Simulation summary

PuOI (P4/nmm)
functional: HISS
remark: other calculations of this phase find no net moment
total magnetic moment: 5.00 μB per formula unit

Ba4Ni2Ga2O9 (Fmmm)
functional: r2SCAN
total magnetic moment per formula unit: 0.02 μB

La2NdYPd4 (Cm)
functional: LDA+U+SOC
remark: another spin order may be lower
total magnetic moment per formula unit: 3.09 μB

TbTlS2 (R-3m)
functional: WC
remark: other calculations of this phase find no net moment
magnetic moment: 6.00 μB/formula unit

ScMg3 (P4/nmm)
functional: r2SCAN
remark: the magnetic order is undecided
total magnetic moment: 0.33 μB/formula unit

TiVO4 (I-4m2)
functional: PBE
net moment: 0.98 μB/formula unit

SrAlSi5O2N7 (P1)
functional: r2SCAN
net magnetic moment: 0.00 μB per formula unit

Sc3Ru4Sn (Im-3m)
functional: r2SCAN
total magnetic moment: 0.00 μB per formula unit

ScCr2Be6 (R-3m)
functional: r2SCAN
magnetic moment per formula unit: 0.00 μB

Cr2Ir3Rh9Pd2 (Fmm2)
functional: PBEsol
remark: doubtful; another spin order may be lower
total spin moment per formula unit: 0.77 μB

Ge7As5 (Pbam)
functional: r2SCAN
total magnetic moment per formula unit: 0.00 μB

In4SbP3 (Amm2)
functional: r2SCAN+rVV10
magnetic moment: 0.00 μB/formula unit

Fe5(OH)3F7 (Cm)
functional: r2SCAN+U
remark: the magnetic order is undecided
total magnetization: 4.00 μB per formula unit

Ba2RuFeS6 (Fm-3m)
functional: WC
remark: another spin order may be lower
magnetic moment: 5.18 μB/formula unit

Na4FeO2F3 (C2/m)
functional: r2SCAN+U
remark: the magnetic order is undecided
magnetic moment: 5.0 μB per formula unit

C15 LaRh2
functional: RPBE
total magnetic moment per formula unit: 0.00 μB

orthorhombic KSCN
functional: r2SCAN+rVV10
magnetic moment: 0.00 μB/formula unit

scheelite-type YCrO4
functional: PBE+U
remark: the magnetic order is undecided
net moment per formula unit: 1.00 μB

KAsF6 (P3m1)
functional: r2SCAN+rVV10
net moment per formula unit: 0.00 μB

LaFe (R-3m)
functional: WC
remark: other calculations of this phase find no net moment
total magnetic moment: 1.20 μB per formula unit

UFe4Si4 (I4/m)
functional: LDA
remark: not the ground state
net magnetic moment: 1.81 μB per formula unit

CuCdGaS3 (I-42d)
functional: r2SCAN+rVV10
total spin moment: 0.00 μB/formula unit

Li4ReRhSi2 (R3m)
functional: r2SCAN
magnetic moment: 0.00 μB per formula unit

RbCa2Nb3O10 (P4/mmm)
functional: r2SCAN
total magnetic moment: 0.00 μB/formula unit

Na2CdSe2 (Cc)
functional: r2SCAN
total spin moment: 0.00 μB/formula unit

Cu2FeO2F (P-3m1)
functional: r2SCAN
remark: another spin order may be lower
net magnetic moment: 4.94 μB per formula unit

Sr3Ti2RuO9 (P-3m1)
functional: r2SCAN
magnetic moment: 2.00 μB per formula unit

Pd2SnPo (P-6m2)
functional: r2SCAN
total spin moment: 0.00 μB per formula unit

SrMn2Co2Al2Ge2 (P4mm)
functional: revTPSS
remark: the magnetic order is undecided
magnetic moment: 4.38 μB/formula unit

AcIr2Si2 (P2_1/c)
functional: r2SCAN
net moment: 0.00 μB/formula unit

Na4LiAl2P (P-6m2)
functional: LAK
magnetic moment: 0.00 μB/formula unit

K2MgMnF6 (P4/mmm)
functional: PBE+U
total magnetic moment: 0.00 μB per formula unit